Formula  Space group  Method  POP share of the total hole scattering rate at 900 K (pure crystal) [%]  Thermoelectric power factor (PF) anisotropy ratio, best/worst axis, with hole doping optimized for the best axis (AMSET, T = 900 K)  p-type PF_max (AMSET, best axis, 900 K) [μW/(cm K²)]  Hole conductivity σ_p from AMSET (10¹⁹ holes/cm³, 900 K) [S/cm]  μ_p from AMSET at 900 K and 10¹⁹ holes/cm³ [cm2/V·s]
LiCaAs  Pnma  AMSET without the carriers' screening of phonons (r2SCAN's bands fitted to HSE06's, with spin-orbit coupling)  98  1.6  8.6  16  10